Calculated properties

AgMoTeO6 (space group P-31c) by r2SCAN and HSE06 => strongest infrared line 412 cm-1, strongest infrared line's intensity 2810 km/mol, total infrared intensity 6760 km/mol, highest polar longitudinal frequency 680 cm-1
wurtz-kesterite Ag2CdSnS4 by r2SCAN+rVV10 and r2SCAN => strongest infrared line 348 cm-1, strongest infrared line's intensity 220 km/mol, total infrared intensity 1861 km/mol, highest polar longitudinal frequency 365 cm-1
CaLaAl3O7 (space group Cmm2) by r2SCAN => strongest infrared line 777 cm-1, strongest infrared line's intensity 1193 km/mol, total infrared intensity 8051 km/mol, highest polar longitudinal frequency 947 cm-1
Cu2MgO4 (space group I41/a) by r2SCAN => strongest infrared line 674 cm-1, strongest infrared line's intensity 675 km/mol, total infrared intensity 2650 km/mol, highest polar longitudinal frequency 708 cm-1
CrZrTaO6 (space group P42nm) by r2SCAN+U and HSE06 => strongest infrared line 532 cm-1, strongest infrared line's intensity 2299 km/mol, total infrared intensity 12959 km/mol, highest polar longitudinal frequency 803 cm-1
BaAgScSe2S (space group Cmcm) by r2SCAN => strongest infrared line 130 cm-1, strongest infrared line's intensity 725 km/mol, total infrared intensity 2363 km/mol, highest polar longitudinal frequency 304 cm-1
half-Heusler LuNiSb (space group F-43m) by r2SCAN => strongest infrared line 189 cm-1, strongest infrared line's intensity 314 km/mol, total infrared intensity 357 km/mol, highest polar longitudinal frequency 203 cm-1
Ca2SnSe3 (space group P-3m1) by r2SCAN+rVV10 and r2SCAN => strongest infrared line 179 cm-1, strongest infrared line's intensity 935 km/mol, total infrared intensity 2235 km/mol, highest polar longitudinal frequency 258 cm-1
copper(II) metaborate (CuB2O4) (space group I-42d) by r2SCAN and HSE06 => strongest infrared line 987 cm-1, strongest infrared line's intensity 1100 km/mol, total infrared intensity 5961 km/mol, highest polar longitudinal frequency 1223 cm-1
CdZnSe2 (space group Cm) by r2SCAN+rVV10 and r2SCAN => strongest infrared line 177 cm-1, strongest infrared line's intensity 133 km/mol, total infrared intensity 666 km/mol, highest polar longitudinal frequency 239 cm-1
CuZn2(AsO4)2 (space group P-1) by r2SCAN and HSE06 => strongest infrared line 775 cm-1, strongest infrared line's intensity 1181 km/mol, total infrared intensity 6589 km/mol, highest polar longitudinal frequency 918 cm-1
YF3 (space group Cmcm) by r2SCAN => strongest infrared line 246 cm-1, strongest infrared line's intensity 409 km/mol, total infrared intensity 1241 km/mol, highest polar longitudinal frequency 506 cm-1
Li2PtH6 (space group Fm-3m) by r2SCAN => strongest infrared line 1888 cm-1, strongest infrared line's intensity 3994 km/mol, total infrared intensity 5308 km/mol, highest polar longitudinal frequency 1950 cm-1
Tl2PbCu(NO2)6 (space group Fmmm) by r2SCAN and HSE06 => strongest infrared line 1267 cm-1, strongest infrared line's intensity 2401 km/mol, total infrared intensity 9864 km/mol, highest polar longitudinal frequency 1386 cm-1
Bi2ZnF8 (space group C2/m) by r2SCAN => strongest infrared line 133 cm-1, strongest infrared line's intensity 760 km/mol, total infrared intensity 4108 km/mol, highest polar longitudinal frequency 576 cm-1
SrCa3Sn4O12 (space group Pm) by r2SCAN => strongest infrared line 295 cm-1, strongest infrared line's intensity 2132 km/mol, total infrared intensity 14816 km/mol, highest polar longitudinal frequency 734 cm-1
Y2Ti2O7 (space group C2/m) by r2SCAN => strongest infrared line 623 cm-1, strongest infrared line's intensity 3373 km/mol, total infrared intensity 13892 km/mol, highest polar longitudinal frequency 933 cm-1
KGaI4 (space group P21/c) by r2SCAN+rVV10 and r2SCAN => strongest infrared line 215 cm-1, strongest infrared line's intensity 106 km/mol, total infrared intensity 421 km/mol, highest polar longitudinal frequency 237 cm-1
BaBi2SnS6 (space group R3) by r2SCAN+rVV10 and r2SCAN => strongest infrared line 158 cm-1, strongest infrared line's intensity 1627 km/mol, total infrared intensity 8133 km/mol, highest polar longitudinal frequency 319 cm-1
LaAl3(BO3)4 (space group R32) by r2SCAN => strongest infrared line 1370 cm-1, strongest infrared line's intensity 3722 km/mol, total infrared intensity 18442 km/mol, highest polar longitudinal frequency 1472 cm-1
InAlCl4 (space group Pnma) by r2SCAN+rVV10 and r2SCAN => strongest infrared line 475 cm-1, strongest infrared line's intensity 404 km/mol, total infrared intensity 1312 km/mol, highest polar longitudinal frequency 525 cm-1
germanium(II) fluoride (GeF2) (space group P212121) by r2SCAN+rVV10 and r2SCAN => strongest infrared line 398 cm-1, strongest infrared line's intensity 270 km/mol, total infrared intensity 1256 km/mol, highest polar longitudinal frequency 595 cm-1
Ba2S3 (space group I41md) by r2SCAN+rVV10 and r2SCAN => strongest infrared line 134 cm-1, strongest infrared line's intensity 306 km/mol, total infrared intensity 1271 km/mol, highest polar longitudinal frequency 478 cm-1